Calculated properties

CaLaAuZn in F-43m by r2SCAN meta-GGA → volume of the conventional unit cell 404.1 Å³, number of atoms in the cell 16
SnGeO4 in P-421m by r2SCAN meta-GGA → volume of the conventional unit cell (12 atoms) 127.9 Å³, volume per atom 10.66 Å³
MgSiS3 in R-3 by DFT (PBEsol) → volume of the conventional unit cell (hexagonal axes) 528.6 Å³, number of atoms in the cell 30, volume per atom 17.62 Å³
Ni6AgCu in C2/m by SevenNet-0 (machine-learned potential) → volume of the conventional unit cell (16 atoms) 188.7 Å³